Calculations on Ti3ZnN2 (P63/mmc) with DFT (LDA) yield a unit-cell volume of 136.4 Å³ and a number of atoms in the cell of 12.
With SevenNet-0 (machine-learned potential), we obtain for CsCdI3 (Pm-3m) a volume of the unit cell of 220.4 Å³ and a number of atoms in the cell of 5.